DFT results

compound	space group	system	functional	result
tetragonal Ni5Pt4	I4/mmm, no. 139	ε_biax = +0.8% in the (001) plane	PBEsol+DMFT	electronic heat capacity coefficient γ 77.985 mJ/(mol K²)
rhombohedral FePbO3	R-3, no. 148	-	r2SCAN+U	energy above hull 144 meV/atom; states at Fermi level 0.17 per eV per atom; unenhanced Sommerfeld coefficient 2.05 mJ/(mol K²); density 7.98 g/cm³; formation energy with spin-orbit coupling -1.249 eV/atom
cubic CoTlF3	Pm-3m, no. 221	-	r2SCAN+U	isochoric heat capacity (50 K) 35.5 J/(mol K); isochoric heat capacity (100 K) 72.0 J/(mol K); isochoric heat capacity (200 K) 103.5 J/(mol K); isochoric heat capacity (298 K) 114.0 J/(mol K); isochoric heat capacity (600 K) 122.0 J/(mol K); isochoric heat capacity (1000 K) 123.5 J/(mol K)
tetragonal CuRuSr2N	P4/mmm, no. 123	-	r2SCAN meta-GGA	energy above hull 127 meV/atom; cohesive energy 4.00 eV/atom; states at Fermi level 0.36 per eV per atom; unenhanced Sommerfeld coefficient 4.20 mJ/(mol K²); density 5.42 g/cm³
tetragonal Ga3Pt4Ca2Sb	P-4m2, no. 115	-	r2SCAN meta-GGA	energy above hull 57 meV/atom; cohesive energy 4.68 eV/atom; states at Fermi level 0.48 per eV per atom; unenhanced Sommerfeld coefficient 11.2 mJ/(mol K²); density 10.06 g/cm³; formation energy with spin-orbit coupling -0.861 eV/atom
rhombohedral ScY3O6	R-3, no. 148	-	r2SCAN meta-GGA	isochoric heat capacity (50 K) 20 J/(mol K); isochoric heat capacity (100 K) 73 J/(mol K); isochoric heat capacity (200 K) 158 J/(mol K); isochoric heat capacity (298 K) 198 J/(mol K); isochoric heat capacity (600 K) 234 J/(mol K); isochoric heat capacity (1000 K) 244 J/(mol K)
orthorhombic AuLa2Sb	Cmcm, no. 63	-	r2SCAN+rVV10	energy above hull 97 meV/atom; cohesive energy 4.86 eV/atom; states at Fermi level 0.64 per eV per atom; unenhanced Sommerfeld coefficient 6.00 mJ/(mol K²); density 7.94 g/cm³; formation energy with spin-orbit coupling -1.110 eV/atom
Ba8SrAu5	C2/m	-	r2SCAN meta-GGA	energy above hull 34 meV/atom; cohesive energy 3.08 eV/atom; states at Fermi level 0.68 per eV per atom; unenhanced Sommerfeld coefficient 22.5 mJ/(mol K²); density 5.47 g/cm³; formation energy with spin-orbit coupling -0.561 eV/atom